Calculations on Co2Al9 [P21/c] with r2SCAN meta-GGA yield a cell volume V of 323.2 Å³, a number of formula units Z of 2 and a volume per atom of 14.69 Å³.
With r2SCAN meta-GGA, we obtain for SnIrZr2 [Pnma] a unit cell volume (16 atoms) of 341.0 Å³.
With r2SCAN meta-GGA, we obtain for Mn2Pd4InSb [R-3m] a conventional cell volume (hexagonal axes) of 393.4 Å³ and a number of formula units Z of 3.
Calculations on AlPtHf [P-62m] with r2SCAN meta-GGA yield a volume of the unit cell (Z = 3) of 155.9 Å³.
Calculations on Cu8Co3 [C2/m] with EAM (force field) yield a cell volume V (Z = 2) of 255.9 Å³.
Calculations on Co3Nb3GeSi2 [P-6] with DFT (PBEsol) yield a volume of the unit cell of 120.3 Å³, a number of formula units Z of 1 and a volume per atom of 13.37 Å³.
Calculations on ZrSn3Te8 [Cm] with rev-vdW-DF2 yield a cell volume V (24 atoms) of 759.5 Å³.
Calculations on MgCu4Sn [F-43m] with PET-OMAD-S (machine-learned potential) yield a unit cell volume (Z = 4) of 337.4 Å³.
Calculations on Li3VO4 [Pmn21] with r²SCAN+rVV10 yield a unit cell volume (Z = 2) of 165.4 Å³.
With r2SCAN meta-GGA, we obtain for Lu2Cu2In [P4/mbm] a unit cell volume (Z = 2) of 197.8 Å³.
Calculations on Mo4Nb [I4/m] with r2SCAN meta-GGA yield a volume of the conventional unit cell (10 atoms) of 160.5 Å³.
With r2SCAN meta-GGA, we obtain for chalcopyrite CuTlS2 [I-42d] a conventional cell volume of 355.9 Å³ and a number of atoms in the cell of 16.
Calculations on InAg2AsS4 [C2] with DFT (PBEsol) yield a volume of the conventional unit cell of 380.5 Å³ and a number of formula units Z of 2.
Calculations on ZnMo3 [Pm-3n] with HSE06 hybrid DFT yield a unit-cell volume (Z = 2) of 118.7 Å³ and a volume per atom of 14.83 Å³.
With r²SCAN+rVV10, we obtain for Rh2SeSBr2 [Cm] a unit-cell volume (12 atoms) of 262.8 Å³.
Calculations on ScGaO3 [I4/mcm] with SevenNet-l3i5 (machine-learned potential) yield a volume of the unit cell (20 atoms) of 211.1 Å³.
Calculations on AuTi2Mg [P4/nmm] with r2SCAN meta-GGA yield a unit cell volume (8 atoms) of 144.0 Å³.
With r2SCAN meta-GGA, we obtain for CoFe3Pa2 [P63/mmc] a conventional cell volume (12 atoms) of 186.1 Å³.
Calculations on LaRhGe3 [I4mm] with r2SCAN meta-GGA yield a volume of the unit cell (Z = 2) of 198.4 Å³ and a volume per atom of 19.84 Å³.
Calculations on Rb2CoH5 [P4/mmm] with r2SCAN meta-GGA yield a unit cell volume (8 atoms) of 129.0 Å³ and a volume per atom of 16.12 Å³.
With HSE06 hybrid DFT, we obtain for SrCo2O3 [Cmmm] (remark: doubtful: the cell isn't fully relaxed) a conventional cell volume (Z = 2) of 158.7 Å³.
With r²SCAN+U, we obtain for Cu5AgF12 [P-1] a unit-cell volume of 215.8 Å³ and a number of atoms in the cell of 18.
With PET-OMat-S+D3(BJ) (machine-learned potential), we obtain for antimony(III) selenide [Pnma] a conventional cell volume of 528.1 Å³ and a number of formula units Z of 4.
Calculations on Sb2SSeTe [Pm] with PET-OMat-S+D3(BJ) (machine-learned potential) yield a unit cell volume (Z = 2) of 274.2 Å³ and a volume per atom of 27.42 Å³.
With r²SCAN+U+rVV10, we obtain for molybdenum(V) oxybromide [P21/c] a cell volume V of 509.0 Å³, a number of formula units Z of 4 and a volume per atom of 25.45 Å³.
Calculations on AgPtY [Cmcm] with DFT (PBEsol) yield a unit cell volume (Z = 4) of 237.4 Å³.
With vdW-DF, we obtain for NbTa2CN2 [Cm] a unit cell volume of 291.0 Å³ and a number of formula units Z of 4.
Calculations on Ti4FeCo3 [P4/mmm] with r2SCAN meta-GGA yield a volume of the unit cell of 106.4 Å³ and a number of atoms in the cell of 8.
Calculations on AlRhPt2 [P4/mmm] with r²SCAN+rVV10 yield a conventional cell volume of 56.93 Å³ and a number of formula units Z of 1.
Calculations on CdAg2SiSe2Te2 [Fmm2] with DFT (PBEsol) yield a unit cell volume (32 atoms) of 886.8 Å³.
With vdW-DF2, we obtain for SnCoRhSrSi [Imm2] a cell volume V of 216.9 Å³ and a number of atoms in the cell of 10.
With r2SCAN meta-GGA, we obtain for RhNa3H4 [I4/mmm] a conventional cell volume of 190.4 Å³ and a number of formula units Z of 2.